Simulation summary

According to r²SCAN+U, MgTi2O4 (space group #88) has a mean linear thermal expansion at 300 K of 5.3 ppm/K, a mean linear thermal expansion from 300 to 1000 K of 6.9 ppm/K, a fully quasi harmonic thermal expansion at 300 K of 5.4 ppm/K, a mean Gruneisen parameter at 300 K of 0.92, a thermal pressure at 300 K of 2.5 MPa/K and a zero point swelling of 0.75 % of volume.
According to r2SCAN, VNi3Al2 (space group #123) has a resistivity times mean free path along worst axis of 27.8 ×10⁻¹⁶ Ω m².
At the r²SCAN+U+rVV10 level, Rb3Cu2VCl9 (space group #164) shows a resistivity times mean free path along worst axis of 374 ×10⁻¹⁶ Ω m² and a spin polarisation of current of -100 %.
At the HISS level, the CoPt2(100) surface (space group #139) (4.0 Å slab) shows a work function of 4.5 eV.
According to LDA, Cu3S2 (space group #155) has a Drude plasma energy (mean over directions) of 2.788 eV, a Drude plasma energy (in the basal plane) of 2.979 eV, a Drude plasma energy (along c) of 2.362 eV, a resistivity times mean free path, ρλ (mean over directions) of 11.41 10⁻¹⁶ Ω m², a resistivity times mean free path, ρλ (in the basal plane) of 9.978 10⁻¹⁶ Ω m² and a resistivity times mean free path, ρλ (along c) of 15.98 10⁻¹⁶ Ω m².
According to r²SCAN+rVV10, C20H40CuN6O6 (space group #2) has a magnetic moment of 0.0 μB per atom.
According to r²SCAN+rVV10 with HSE06 band edges, the point defect Ca_Y in spinel Y2MgSe4 (optimal growth conditions for forming the defect) (remark: further charges may be stable) has a formation energy with Fermi level in mid gap of 0.74 eV.
According to r²SCAN+U+rVV10, MoN2F5 (space group #71) has a mean on site force constant (Mo) of 732 N/m, a mean on site force constant (N) of 808 N/m and a mean on site force constant (F) of 156 N/m.
According to r2SCAN, Sc2AgAl (space group #123) has a states at the Fermi level per eV per atom of its element (Sc 3d) of 0.81, a states at the Fermi level per eV per atom of its element (Ag 4d) of 0.077 and a states at the Fermi level per eV per atom of its element (Al 3p) of 0.23.
At the r2SCAN level, α-LiNbWO6 shows a cohesive energy with spin-orbit coupling of 6.20 eV/atom.
According to HSE06, the point defect Ga_V in GaVO4 (space group #12) (remark: further charges may be stable) has a transition level above valence band (0/-1) of 0.80 eV, a transition level below conduction band (0/-1) of 2.91 eV, a transition level above valence band (-1/-2) of 1.84 eV and a transition level below conduction band (-1/-2) of 1.87 eV.
According to r2SCAN, Ba2Cu3O4F2 (space group #139) has a rms displacement at 298 K (Ba, c) of 0.125 Å, a rms displacement at 298 K (Ba, perpendicular to c) of 0.099 Å, a rms displacement at 298 K (Cu, c) of 0.139 Å, a rms displacement at 298 K (Cu, perpendicular to c) of 0.067 Å, a rms displacement at 298 K (O, c) of 0.189 Å and a rms displacement at 298 K (O, perpendicular to c) of 0.076 Å.
At the HSE06 level, TaNb2WTe8 (space group Imm2) shows a calculated band gap of 0.2 eV.
At the r2SCAN level, YScCSe (space group #186) shows a formation energy of -1.4 eV per atom.
According to PBE0, a C_O-Si_Al pair in α-Al2O3 (space group #167) (remark: the host may rearrange around C_O–Si_Al(+7); C_O–Si_Al(+7) may not be converged; C_O(+6) may not be converged) has a binding energy (positive if they attract) (C_O(+6) + Si_Al(+1) → C_O–Si_Al(+7)) of -2.01 eV.
According to r2SCAN, Sr2In7Sn (space group #115) has a wavelength (dip in reflectance) of 610 nm and a reflectance (dip in reflectance) of 57 %.
At the r2SCAN level, Y4GeTeS2 (space group #10) shows a states at the Fermi level of 0.32 per eV per atom.
At the HSE03 level, CaRuRhP2 (space group #119) shows a volume of 16 Å³ per atom.
At the r²SCAN+U level, the point defect V_O (q = 0) in Na2FeAlO4 (space group #20) shows a change of the net moment by a vacancy of 0.00 μB.
At the r2SCAN level, La2TiNbN5 (space group #36) shows an electron density of states mass of 0.63 m_e, an effective density of conduction states at 300 K of 1.2e+19 per cm³, a distance to the next conduction band of 1.01 eV, a hole mass of 1.0 m_e, a hole density of states mass of 1.9 m_e and an effective density of valence states at 300 K of 6.6e+19 per cm³.
At the r2SCAN level, CsTcO4 (space group #62) shows a field gradient Vzz (Cs) of -5.00 ×10²¹ V/m², a field gradient's asymmetry (Cs) of 0.34, a quadrupole coupling size (Cs) of 0.415 MHz, a highest NQR line (Cs) of 0.088 MHz, a field gradient Vzz (Tc) of -0.198 ×10²¹ V/m² and a field gradient's asymmetry (Tc) of 0.26.
At the r²SCAN+rVV10 level, La4PtAsS2 (space group #10) shows a calculated band gap with spin-orbit coupling of 0.00 eV.
At the HSE06 level, the (13-3) surface of Li2SnS3 (space group C2/c) (ending in Li2SnS3 over Li2SnS3, from the bulk band edges) shows a surface ionization energy of 6.4 eV.
According to PET-OMat-S (machine-learned potential), Pd substituting for Ni in Ti2NiAu (space group P4mm) (1 in 8) has a substitution energy of -0.3 eV.
At the r²SCAN shifted to the HSE06 gap level, Na2CuCl4 (space group #12) shows an onset of direct absorption at 1 per μm of 3.16 eV, a calculated onset above band gap of 0.15 eV, an onset of direct absorption at 10 per μm of 4.27 eV, a direct absorption at 589 nm of 0.00 per μm and an efficiency of an ideal solar cell 0.5 μm thick by direct absorption of 2.6 %.
According to r2SCAN, alpha-quartz-type BAsO4 has a refractive indices for light polarised (across c) of 1.740 and a refractive indices for light polarised (along c) of 1.775. When BAsO4 (I-4) is measured, the refractive index is 1.681 (at 589 nm, in the basal plane) and the refractive index is 1.69 (at 589 nm, along c).
According to Boltzmann equation in r²SCAN+rVV10, orpiment (As2S3) (space group #14) (temperature: 300) has a mean lattice thermal conductivity at 300 K by the Boltzmann equation in r2SCAN of 3.22 W/(m K), a lattice thermal conductivity in its worst direction at 300 K by the Boltzmann equation in r2SCAN of 0.95 W/(m K), a ratio of the lattice thermal conductivity in r2SCAN with dispersion forces at 300 K in the best direction to that in the worst of 6.4, a mean width of the phonons, as a share of their frequency, in r2SCAN with dispersion forces at 300 K of 1.2 % and a share of the lattice thermal conductivity that is tunnelling between modes at 300 K by the Boltzmann equation in r2SCAN of 4.00 %. In the lab, As2S3 (amorphous) shows a thermal conductivity of 0.1674 W/(m K) (298 K).
According to r²SCAN+rVV10, Na3Cd2In9 (space group #71) has a volume of 26 Å³ per atom.
At the r2SCAN level, the G-phase Ti6Ni7Al16(110) surface (Ti2Al2-terminated, with 2 Al beneath) shows a work function of 4.2 eV.
According to r²SCAN + SOC, conduction electrons in Al2CS (space group #122) has a Seebeck coefficient at 300 K (doping 1e+18 per cm³) of -356 μV/K, a Seebeck coefficient at 300 K (doping 1e+19 per cm³) of -171 μV/K and a Seebeck coefficient at 300 K (doping 1e+20 per cm³) of -53 μV/K.
According to r2SCAN, Ni6Rh5Pt (space group Immm) has a magnetic moment of 0.9 μB per atom.
At the HSE06 level, the point defect Cl_i in amorphous SrTiO3 (remark: this method missed its lab check; a learned potential made the glass) shows a standard deviation over sites of the vertical level above valence band (charge 0 to -1) of 0.23 eV.